tetragonal Sr-Ca compound Sr5Ca4 in I4/mmm, tetragonal; r²SCAN; J_s: 0.037 T; electron spin polarisation at ε_F: -23 %
Bi2Sn2Te5 in P-3m1, electrons; r2SCAN + SOC (remark: The undoped crystal's own electrons and holes change the coefficient by 10 μV/K or more up to 10¹⁹ per cm³ at 300 K, up to 10²⁰ at 600 K and up to 10²⁰ at 900 K, and the second set's often at heavier doping and lower temperature too. Those values, of which some even have their sign reversed, hang on the overlap, and on giving electrons and holes the same relaxation time. r2SCAN can close a real gap. HSE06 gives these bands no gap); maximum S²σ/τ at room temperature: 6.9 ×10¹⁰ W/(m K² s)